DFT results

1. CeSc2In3 in P4/mmm: PBEsol+U+SOC density of states N(E) averaged over approximately EF ± 0.2 eV 1.709 states/eV per atom
2. ZrSnS3Se in Cm, sheet, 2 layers: HSE06+D3 energy of cleavage 0.2 J/m2
3. CuZn(110)/BaO-terminated BaTiO3(001) stack: r2SCAN+rVV10 with HSE06 band edges n-type SBH 1.36 eV
4. Zr4P2Se3S in Pm, -2.25% [100] uniaxial strain: r2SCAN+D3(BJ) lattice constant a 6.288 Å, unit-cell parameter b 3.738 Å, unit-cell parameter c 9.421 Å, calculated density 5.337 g cm⁻³, mean nearest-neighbour distance 2.612 Å, shortest P nearest-neighbour distance 2.607 Å
5. stannite Cu2HgSnSe4 in I-42m, at 300 K: DFT-r2SCAN lattice thermal conductivity 1.8 W/mK, isotopically pure lattice thermal conductivity 1.8 W/mK, lattice thermal conductivity including grain-boundary scattering (100 nm grains) 1.0 W/mK, lattice thermal diffusivity (D_lat) 1.1 mm²/s, volumetric heat capacity at constant volume 1.62 MJ/(m³ K), anharmonic linewidth/frequency (heat-capacity-weighted, %) 5.4
6. a-LaAlO (atomic ratio La:Al:O = 20:20:60), Zr atom occupying a La site (Zr_La): DFT-HSE06 (remark: this method missed its lab check; a learned potential made the glass) std. dev. over sites, vertical level vs. VBM, 0 → +1 0.37 eV, std. dev. over sites, vertical level vs. VBM, -1 → 0 0.76 eV
7. Ni5Pd2 in Ibam: DFT-r2SCAN formation energy from the elements 0.1 eV/atom
8. PdInSn4 in P4/mmm: DFT-PBEsol formation energy from the elements -0.2 eV/atom
9. V(CO3)2 in P2_1/c: r2SCAN+U local magnetic moment on V 0.83 μ_B
10. Li14Mn2S9 in P-3: DFT-r2SCAN hole effective mass mh* in the (001) plane 6.1 mₑ, mh* along c 1.7 mₑ
11. PtGe2O4 in P2_1/c: CAM-B3LYP calculated band gap 4.3 eV
12. Si, substitutional Al dopant (Al_Si): DFT-HSE06 total magnetic moment in charge state -1 0 μ_B
13. C10H10O4Te2 in P-1: G0W0+BSE ground-state direct-exciton binding energy 1.130 eV, lowest dipole-allowed exciton energy 3.791 eV, refractive index at 589 nm including excitonic effects 1.900
14. BaAgCr2O8 in P-1: DFT-r2SCAN elastic stiffness C45 2.1 GPa, elastic stiffness C46 2.9 GPa, elastic stiffness C56 8.0 GPa
15. AlIrTa2O8 in P2, (010)-oriented surface: DFT-r2SCAN surface energy per unit area 1.5 J/m2
16. Ba3PuTi2O9 in P-3m1: DFT-r2SCAN E above hull 19 meV per atom, cohesive energy Ec 6.32 eV/atom, calculated density 7.06 g cm⁻³, ΔHf (incl. SOC) -3.381 eV/atom
17. RuRh3Al4 in P4/mmm, constrained to the RuCo3Al4 lattice: MACE-MPA-0 (machine-learned potential) lowest zone-centre optic mode frequency (negative when imaginary) 117.2 1/cm
18. Cu4Zr7S16 in R3m, no. 160, Sm substituting for Cu, 3a site at x = 0, y = 0, z = 0.29, growth conditions giving the lowest defect formation energy: r2SCAN with HSE06 band edges (remark: further charges may be stable) defect formation enthalpy with the Fermi energy at midgap -0.73 eV
19. AgFe2SbTe4 in Aem2, ε_biax = +2.4% in the (001) plane: DFT (LDA) net magnetization 0.0 Bohr magnetons per atom
20. LiCuO2 in C2/m: DFT-HSE06 calculated band gap 2.3 eV
21. La3CoAl2O9 in P-3m1: r2SCAN+U pressure coefficient of the band gap dE_g/dP 14.2 meV/GPa, calculated band gap volume deformation potential -3.03 eV, calculated aV (lowest direct gap) -3.04 eV, B 214 GPa
22. In2CuMnS4 in I-42m, Al atom occupying a Mn lattice site (Al_Mn), substitution level 1/4: DFT-PBEsol substitution energy E_sub -0.1 eV
23. Cs2IrF6 in P-3m1: DFT-r2SCAN hole effective mass mh* in the (001) plane 32 mₑ
24. Ba2InGaSe5 in Cmc2_1: DFT-HSE06 calculated band gap 2.0 eV
25. Ba4BiSn3O12 in Im-3m: DFT-r2SCAN spectral reflectance R(λ) at 450 nm 17 %, spectral reflectance R(λ) at 550 nm 13 %, spectral reflectance R(λ) at 633 nm 15 %, spectral reflectance R(λ) at 650 nm 15 %
26. Ac2Ag2In in Cmmm: DFT-r2SCAN mean Ac Bader volume 28.6 Å³, mean Ag Bader volume 27.0 Å³, mean In Bader volume 37.0 Å³
27. Cu2SiTe2Se in Cmc2_1: r2SCAN+SOC (remark: The undoped crystal's own electrons and holes change the coefficient by 10 μV/K or more up to 10¹⁹ per cm³ at 600 K and up to 10²⁰ at 900 K, and the second set's often at heavier doping and lower temperature too. Those values, of which some even have their sign reversed, hang on the gap, and on giving electrons and holes the same relaxation time. r2SCAN usually makes a gap too narrow. HSE06 gives these bands a gap of 0.94 eV) Seebeck coefficient along c at zero doping and T = 300 K -286 μV/K, Seebeck coefficient along c at zero doping and T = 600 K -134 μV/K, Seebeck coefficient along c at zero doping and T = 900 K -76 μV/K
28. MgAs2O6 in P-31m, neutral As vacancy (V_As), 27-atom supercell: HSEsol calculated largest energy gap near the Fermi level 2.233 eV, calculated HOMO-LUMO energy gap ΔEHL 1.425 eV, total magnetic moment per cell 5 μ_B, maximum local spin moment 0.650 μ_B
29. Pd2SnBi in Pmmn: DFT-r2SCAN (remark: metallic, and in good metals electrons carry most of the heat) ratio of bulk modulus to shear modulus 4.22, longitudinal speed of sound 3.65 km/s, transverse sound velocity 1.55 km/s, average sound velocity 1.75 km/s, Debye temperature (ΘD) 188 K, minimum phonon thermal conductivity 0.49 W/mK
30. CuCrO2 in P63/mmc, +1.5% biaxial strain in the (0001) plane: DFT-HSE06 net magnetization 0.8 Bohr magnetons per atom
31. CaAl2S4 in P-42m: DFT-HSE06 me* 0.32 mₑ
32. CaMn4O8 in P-1: r2SCAN+U shifted to the HSE06 gap calculated optical absorption onset relative to Eg 0.50 eV, direct absorption edge (α = 10 μm⁻¹) 4.22 eV, α_direct at λ = 589 nm 0.00 per μm, ideal solar conversion efficiency of a 0.5 micron thick PV cell without phonon-assisted absorption 6.9 %